monoclinic V₄CN (C2/m), at the lattice parameters of Ta₄CN | PBEsol+DMFT | linear specific heat coefficient γ: 15.282 mJ/(mol K²)